PBEsol run on AgCl in P42/mnm, (100) surface, 7.1 Å film finished: surface ionisation energy = 6.0 eV [experimental value: AgCl (Fm-3m): surface ionisation energy = 6 eV (photoemission threshold)]
r2SCAN+rVV10 run on TlBC4N4 in I41/a, (101) surface finished: surface ionisation energy = 7.8 eV
HSE06 run on (0001)-oriented BiScTeO6 surface in P-31c, terminated by a half layer of Bi, with 3 O beneath, from the bulk band edges finished: surface ionisation energy = 6.1 eV
r2SCAN+rVV10 run on (100)-oriented Cs4PbO4 surface in P21/c, Cs-terminated, with Cs and O beneath, from the bulk band edges finished: surface ionisation energy = 3.0 eV